HfS2 in P63/mmc by r²SCAN+SOC (remark: The undoped crystal's own electrons and holes change the coefficient by 10 μV/K or more up to 10¹⁸ per cm³ at 900 K, and the second set's often at heavier doping and lower temperature too. Those values hang on the gap, and on giving electrons and holes the same relaxation time. r2SCAN usually makes a gap too narrow. HSE06 gives these bands a gap of 1.82 eV) -> intrinsic carrier concentration n_i at T = 900 K 6.6e+16 per cm³
Sr2AlBiO6 in I4/m by TASK -> conduction-band effective mass 0.41 m0
ZnIn₂Se₄ (zinc indium selenide) in P4̄2m by r²SCAN+rVV10 shifted to the HSE06 gap -> calculated onset–gap separation (E_onset − E_gap) 0.05 eV, threshold energy for direct absorption of 10 per micrometer 3.02 eV, direct optical absorption coefficient α at λ = 589 nm 2.7 per μm, ideal PCE at 0.5 μm absorber thickness (direct transitions only) 23.6 %
U₄Ir₄TlIn in P4/m, (001) plane strained biaxially by +0.75% by r²SCAN -> magnetization M 0.8 μB per atom
InGa2 in R-3m by PBEsol -> basal-plane ρλ 11.29 10⁻¹⁶ Ω m², ρ_0λ along c 8.116 10⁻¹⁶ Ω m²
C₈H₁₈N₂O₄ in C2/m, under 1 GPa by r²SCAN+D3(BJ) (remark: without LO-TO splitting) -> highest-frequency Γ mode without LO–TO splitting 3148 1/cm
LaFe2PN in Cmcm by r²SCAN -> nearest-neighbour Fe–N distance 1.94 Å, nearest-neighbour Fe–P distance 2.37 Å, nearest-neighbour La–N distance 2.61 Å
Si₂Te₃S in Cm by r²SCAN+rVV10 -> V_zz at the Si nucleus 0.36 ×10²¹ V/m², (V_xx − V_yy)/V_zz at the Si site 0.55, V_zz at the S nucleus -12.7 ×10²¹ V/m², (V_xx − V_yy)/V_zz at the S site 0.76, magnitude of e²qQ/h at the S site 21.4 MHz, highest-frequency S NQR line 11.7 MHz
VW2Te2Se4 in P3m1 by r²SCAN+rVV10 -> site-projected magnetic moment of V 1.03 μB
phenacite-type lithium orthomolybdate, conduction electrons by r²SCAN+SOC (remark: The electrons are so heavy that they may hop rather than move in bands, which the calculation assumes) -> maximum PF/τ at 300 K 1.8 ×10¹⁰ W/(m K² s), maximum PF/τ at 600 K 2.0 ×10¹⁰ W/(m K² s), maximum PF/τ at 900 K 1.8 ×10¹⁰ W/(m K² s)
CdPb₃Te₄ in Pmm2 by LDA (remark: doubtful: it includes the strain energy of another functional's geometry) -> heat of formation -0.3 eV atom⁻¹
LiYbCu2P2 in P-3m1 by r²SCAN -> Bader partial charge averaged over Li sites 0.86 e, Bader partial charge averaged over Yb sites 1.55 e, Bader partial charge averaged over Cu sites 0.06 e, Bader partial charge averaged over P sites -1.26 e
tellurobismuthite (dibismuth tritelluride) by rVV10 -> heat of formation -0.2 eV atom⁻¹; vs observed: formation enthalpy = -77.4 kJ/mol (298 K)
SrY5Mg6 in Immm by r²SCAN -> orbital-resolved DOS at E_F for Sr 4d (eV⁻¹ per Sr atom) 0.80, orbital-resolved DOS at E_F for Y 4d (eV⁻¹ per Y atom) 1.28
amorphous Ca0.6Si0.4O1.4 on GaN by r²SCAN with hybrid band edges (remark: a learned potential made the glass) -> valence band offset (VBO, hole barrier) 1.16 eV
ZrTi₂V₂N₅ in I4/mmm by TM -> calculated E_gap 0.0 eV
Ti₃Fe₄Zn in P4/mmm by r²SCAN -> nearest-neighbour Fe–Zn distance 2.55 Å, nearest-neighbour Ti–Fe distance 2.60 Å
Sc2NiGe3 in Cm by r²SCAN -> C44 48.0 GPa, C55 43.3 GPa, C66 49.2 GPa, C15 -13.5 GPa, C25 7.9 GPa, C35 -1.1 GPa
LaMgAg4 in F-43m by r²SCAN -> free-carrier plasma energy without interband screening 4.05 eV, lowest plasmon energy ħω_pl 9.17 eV, plasmonic quality factor −ε_1/ε_2 at 633 nm 0.72, fraction of incident sunlight absorbed by an opaque specimen 36 %, luminous transmittance T_lum for a 10 nm thin film 31 %, mean interband ε″ (800–2500 nm) 44
BaCrRuP2 in I-4m2 by r²SCAN -> elastic shear modulus 44.8 GPa, modulus of elasticity 114 GPa, lateral contraction ratio ν 0.27, crystal density 5.83 g cm⁻³, inverse volume compressibility 80.7 GPa, elastic anisotropy (universal index) 0.54
AgMnO2 in C2/m, -1% biaxial strain in the (100) plane by PET-OMat-S (machine-learned potential) (remark: not the ground state) -> cell volume per atom 13 Å^3/atom
SnIrSe4 in C2/m by r²SCAN+rVV10 -> calculated energy gap including spin-orbit interaction 0.00 eV
tetragonal Nb₅Ge₃ by r²SCAN -> rms thermal displacement of Nb atoms parallel to c at 298 K 0.061 Å, rms displacement of Nb perpendicular to c at 298 K 0.059 Å, rms thermal displacement of Ge atoms parallel to c at 298 K 0.066 Å, rms displacement of Ge perpendicular to c at 298 K 0.058 Å
Ra₂CuCl₆ in P2₁/c by r²SCAN+U+rVV10 -> cell volume per atom 29 Å^3/atom